Computed values

When Sn-site Na in Cu2HgSnTe4 (I-42m, #121) (1 out of 4) is calculated with DFT-HSE06, the calculated gap between filled and empty levels is 0.000 eV.
When BaRhF6 (R-3m, #166) is calculated with DFT-r2SCAN, the calculated band gap is 0.00 eV.
We ran DFT-r2SCAN on CuAu6 (P4/mmm, #123) and found that its elastic constant (C11) is 149 GPa, its elastic constant (C12) is 145 GPa, its elastic constant (C13) is 119 GPa, its elastic constant (C33) is 166 GPa, its elastic constant (C44) is 35.6 GPa and its elastic constant (C66) is 56.0 GPa.
We ran DFT-r2SCAN on CaAg5Ga7 (Imm2, #44) and found that its field gradient Vzz (Ca) is -0.66 ×10²¹ V/m², its field gradient's asymmetry (Ca) is 0.04, its quadrupole coupling size (Ca) is 0.647 MHz and its highest NQR line (Ca) is 0.139 MHz.
When Co4AgIr (P4/mmm, #123) is calculated with DFT-r2SCAN, the net moment is 1.37 μB per atom.
We ran DFT-r2SCAN on Zr2IrPt (Pmc2_1, #26) and found that its volume is 18.8 Å³ per atom.
When Pb4Cu(SO4)2(OH)6 (P-1, #2) is calculated with r2SCAN+U, the site moments (Cu) is 0.73 μB.
We ran r2SCAN+rVV10 on MnC6H2O4N2·2H2O (P-1, #2) and found that its mean spins with what they induce (Mn) is 5 μB.
We ran DFT-HSE06 on Ce(SH)2Cl (P21/m) and found that its calculated least direct gap is 3.66 eV.
When Pm-3m TmTl(100) on Ibam Ba2ZnBi2(010) is calculated with r2SCAN+rVV10, the shortest distance across is 3.23 Å and the interface dipole is 0.62 eV.
We ran DFT-r2SCAN on Ba3SbO6 (R-3) and found that its density of states within about 0.4 eV of the Fermi level is 0.807 states/eV per atom.
When a neutral Ta-site vacancy (site 1 of 2) in ZrTa3C4 (I4/mmm, #139) (calculated in a cell of 40 atoms) is calculated with DFT-PBEsol, the density of states within about 0.4 eV of the Fermi level is 0.264 states/eV per atom.
When TaMo3CN3 (P3m1, #156) is calculated with DFT-HSE06, the volume is 12.1 Å³ per atom.
When Ba2Pd6CuGe (C2/m, #12) is calculated with DFT-r2SCAN, the resistivity times mean free path along worst axis is 31.8 ×10⁻¹⁶ Ω m².
When Zn-site Li in α-ZnP2O6 (C2/c, #15) (at the defect's most favorable μ limit) is calculated with r2SCAN with HSE06 band edges (remark: further charges may be stable), the formation energy with Fermi level at valence band top (charge 0) is 1.38 eV and the formation energy with Fermi level at valence band top (charge -1) is 3.07 eV.
When LiTmMgS3 (Imm2, #44) (temperature: 300, mass of: Li, mass: 23.0) is calculated with Boltzmann equation in r2SCAN+rVV10, with Li's mass set to 23, the share of the lattice thermal conductivity that is tunnelling between modes at 300 K by the Boltzmann equation in r2SCAN, with one element's mass changed is 7.40 %, the share of the heat-carrying phonons' scattering that is by four-phonon collisions at 300 K by the Boltzmann equation in r2SCAN, with one element's mass changed is 15.7 %, the free path beyond which half of the heat is carried at 300 K by the Boltzmann equation in r2SCAN, with one element's mass changed is 24.9 nm, the lattice thermal conductivity along a at 300 K by the Boltzmann equation in r2SCAN, with one element's mass changed is 3.54 W/(m K), the lattice thermal conductivity along b at 300 K by the Boltzmann equation in r2SCAN, with one element's mass changed is 3.49 W/(m K) and the lattice thermal conductivity along c at 300 K by the Boltzmann equation in r2SCAN, with one element's mass changed is 1.95 W/(m K).
When Ga-site Si in ZnGaON (Pca2_1, #29) is calculated with DFT-HSE06 (remark: further charges may be stable), the transition level above valence band (+1/0) is 2.65 eV and the transition level below conduction band (+1/0) is 0.03 eV.
When Pnma CoB(110) on Ima2 Ba2In2O5(100) is calculated with r2SCAN+rVV10 (remark: this method failed a lab check: work of separation), the work of separation is 2.88 J/m².
We ran Meep, on r2SCAN on Si3C (P-4m2, #115) and found that its wire-grid extinction ratio at 365 nm is 23.8 dB and its wire-grid transmittance at 365 nm is 60 %.
We ran DFT-HSE06 on O-site F paired with Si-site P in sinoite (Si2N2O) and found that its metastable transition level above valence band (0/-1) is 5.63 eV, its metastable transition level below conduction band (0/-1) is 0.98 eV, its metastable transition level above valence band (-1/-2) is 4.91 eV, its metastable transition level below conduction band (-1/-2) is 1.70 eV, its metastable transition level above valence band (-2/-3) is 6.46 eV and its metastable transition level below conduction band (-2/-3) is 0.15 eV.
When C12H8N6O2S2 (P-1, #2) is calculated with r2SCAN+rVV10, the energy above hull is 340 meV/atom, the cohesive energy is 5.03 eV/atom and the density is 1.78 g/cm³.
We ran DFT-r2SCAN on MgCo6AsP3 (P-6m2, #187) and found that its log moment slope with log volume is 4.42 and its hydrostatic bulk modulus is 195 GPa.
When CaMgV2O7 (C2) is calculated with r2SCANh, the calculated smallest direct gap is 4.522 eV.
We ran r2SCAN+SOC on Na2BeGeTe4 (I-4, #82) and found that its r2SCAN gap with the coupling is 1.03 eV.
We ran DFT-r2SCAN on Mg2CuIn3 (Cmcm, #63) and found that its colour CIELAB (L*) is 92, its colour CIELAB (a*) is 0.00, its colour CIELAB (b*) is 1 and its colour CIELAB (C*) is 1.
We ran DFT-r2SCAN on BaPdMoO6 (P312) and found that its nearest neighbours (Mo–O) is 1.92 Å, its nearest neighbours (Pd–O) is 2.00 Å and its nearest neighbours (Ba–O) is 2.69 Å.
We ran DFT-r2SCAN on La3Cu2Ag (P-3m1, #164) and found that its absorption of a small sphere in water (400 to 700 nm) is 24 μm²/μm³ and its absorption of a small sphere in water (700 to 1350 nm) is 7.7 μm²/μm³.
When Fr2NaCoH6 (P-3m1, #164) is calculated with DFT-r2SCAN, the electron mass (in the ab plane) is 0.68 m_e and the electron mass (along c) is 0.62 m_e.
When Ba4ZrO6 (R-3c, #167) is calculated with DFT-r2SCAN, the density is 6.05 g/cm³, the energy above competing phases is 53 meV/atom and the cohesive energy is 5.91 eV/atom.
We ran DFT-r2SCAN on ZnO (R3m, #160) and found that its electronic permittivity is 4.44, its ionic permittivity is 4.74, its refractive index is 2.11, its birefringence is 0.007, its reflectance below the gap is 0.127 and its electronic polarisability is 3.01 Å³ per formula unit. Experiment gives ZnO (P63mc) an electronic permittivity of 3.7 (optical frequencies) and a refractive index of 2.02 (average, white pigment). Experiment gives ZnO (hexagonal, P63mc) a size of the birefringence of 0.016 (at 589 nm).
When Mn7F16 (R-3) is calculated with r2SCAN+U, the bulk over shear modulus is 2.71, the longitudinal sound speed is 5.35 km/s, the transverse sound speed is 2.66 km/s, the mean sound speed is 2.99 km/s, the Debye temperature is 372 K and the minimum lattice thermal conductivity is 1.0 W/(m K).
When Fe3Co4Ge2 (01-13) (P-3m1, #164) (slab: large) is calculated with RPBE, the adsorption energy of H by RPBE is -0.57 eV, the adsorption energy of N by RPBE is -0.57 eV and the adsorption energy of H less that of N by RPBE is 0.00 eV.